DFT results

According to r²SCAN+rVV10 with HSE06 band edges, Fm-3m CaF2(110) on Pnma CaSnO3(100) has a VBO (film − the substrate) of -2.08 eV and a CBO (film − the substrate) of 3.20 eV.